DFT results

formula, space group, method, B [GPa]
Ni3Y7, "P63mc, no. 186", r2SCAN meta-GGA, 54.9